Computed values

According to optB86b-vdW, Bi2O3 in P4/nmm has an exfoliation energy of 35.0 meV/Å².